DFT results

- VRb2I2Cl4 in I4/mmm: r2SCAN+U+rVV10 electron DOS mass mde 1.5 m0, effective density of states for electrons at T = 300 K 4.6e+19 cm^-3, energy offset of the next same-spin conduction band 0.06 eV, energy of the opposite-spin conduction band minimum above the CBM 0.90 eV, mh* 1.5 m0, valence-band density-of-states effective mass 1.9 m0
- BaSiF in R-3m: r2SCAN electron DOS mass mde 1.2 m0, effective density of states for electrons at T = 300 K 3.5e+19 cm^-3, spacing of the two lowest CBs 1.51 eV, mh* 1.8 m0, valence-band density-of-states effective mass 2.2 m0, effective valence band density of states (300 K) 8.4e+19 cm^-3
- Cs2MoI2Cl4 in I4/mmm: r2SCAN+U+rVV10 electron DOS mass mde 5.6 m0, effective density of states for electrons at T = 300 K 3.3e+20 cm^-3, energy offset of the next same-spin conduction band 1.11 eV, mh* 2.7 m0, valence-band density-of-states effective mass 3.7 m0, effective valence band density of states (300 K) 1.8e+20 cm^-3
- Ag2Te2O5 in Ima2: r2SCAN+rVV10 electron DOS mass mde 1.1 m0, effective density of states for electrons at T = 300 K 2.8e+19 cm^-3, spacing of the two lowest CBs 0.21 eV, mh* 1.3 m0, valence-band density-of-states effective mass 1.9 m0, effective valence band density of states (300 K) 6.8e+19 cm^-3
- KRbTe5 in Cm: r2SCAN+rVV10 electron DOS mass mde 1.0 m0, effective density of states for electrons at T = 300 K 2.6e+19 cm^-3, spacing of the two lowest CBs 0.64 eV, mh* 0.34 m0, valence-band density-of-states effective mass 0.40 m0, effective valence band density of states (300 K) 6.4e+18 cm^-3
- ZrAgCsSeS2 in P21/m: r2SCAN+rVV10 electron DOS mass mde 1.3 m0, effective density of states for electrons at T = 300 K 3.7e+19 cm^-3, spacing of the two lowest CBs 0.15 eV, mh* 0.78 m0, valence-band density-of-states effective mass 1.6 m0, effective valence band density of states (300 K) 5e+19 cm^-3
- PdYbF6 in R-3: r2SCAN electron DOS mass mde 16 m0, effective density of states for electrons at T = 300 K 1.7e+21 cm^-3, energy offset of the next same-spin conduction band 0.10 eV, energy of the opposite-spin conduction band minimum above the CBM 0.74 eV, mh* 3.3 m0, valence-band density-of-states effective mass 2.5 m0
- C18H16N2O4 in P-1: r2SCAN+rVV10 electron DOS mass mde 6.1 m0, effective density of states for electrons at T = 300 K 3.8e+20 cm^-3, spacing of the two lowest CBs 0.14 eV, mh* 8.9 m0, valence-band density-of-states effective mass 7.1 m0, effective valence band density of states (300 K) 4.7e+20 cm^-3
- LiTl(NO3)2 in C2/c: r2SCAN electron DOS mass mde 4.3 m0, effective density of states for electrons at T = 300 K 2.2e+20 cm^-3, spacing of the two lowest CBs 0.02 eV, mh* 4.7 m0, valence-band density-of-states effective mass 6.9 m0, effective valence band density of states (300 K) 4.5e+20 cm^-3
- silicon(IV) oxide (SiO2) in Pnnm: r2SCAN electron DOS mass mde 0.57 m0, effective density of states for electrons at T = 300 K 1.1e+19 cm^-3, spacing of the two lowest CBs 1.81 eV, mh* 3.9 m0, valence-band density-of-states effective mass 6.4 m0, effective valence band density of states (300 K) 4.1e+20 cm^-3
- V3BiBa2O11 in P21/c: r2SCAN electron DOS mass mde 7.6 m0, effective density of states for electrons at T = 300 K 5.3e+20 cm^-3, spacing of the two lowest CBs 0.00 eV, mh* 9.9 m0, valence-band density-of-states effective mass 9.1 m0, effective valence band density of states (300 K) 6.8e+20 cm^-3
- lithium hexahydroxostannate (Li2Sn(OH)6) in P21/c: r2SCAN electron DOS mass mde 0.50 m0, effective density of states for electrons at T = 300 K 8.8e+18 cm^-3, spacing of the two lowest CBs 1.41 eV, mh* 7.6 m0, valence-band density-of-states effective mass 7.0 m0, effective valence band density of states (300 K) 4.6e+20 cm^-3
- TiCr3La3BaO12 in Pmmm: r2SCAN+U electron DOS mass mde 8.6 m0, effective density of states for electrons at T = 300 K 6.3e+20 cm^-3, energy offset of the next same-spin conduction band 0.11 eV, mh* 5.5 m0, valence-band density-of-states effective mass 8.5 m0, effective valence band density of states (300 K) 6.2e+20 cm^-3
- NaCa2IO6 in P21/c: r2SCAN electron DOS mass mde 0.73 m0, effective density of states for electrons at T = 300 K 1.6e+19 cm^-3, spacing of the two lowest CBs 0.49 eV, mh* 18 m0, valence-band density-of-states effective mass 25 m0, effective valence band density of states (300 K) 3.1e+21 cm^-3
- CsNaZn3O4 in Cm: r2SCAN electron DOS mass mde 0.30 m0, effective density of states for electrons at T = 300 K 4.1e+18 cm^-3, spacing of the two lowest CBs 3.36 eV, mh* 3.4 m0, valence-band density-of-states effective mass 4.5 m0, effective valence band density of states (300 K) 2.4e+20 cm^-3
- Er2SiO4S in Cmce: r2SCAN electron DOS mass mde 2.1 m0, effective density of states for electrons at T = 300 K 7.6e+19 cm^-3, spacing of the two lowest CBs 0.29 eV, mh* 0.78 m0, valence-band density-of-states effective mass 2.1 m0, effective valence band density of states (300 K) 7.5e+19 cm^-3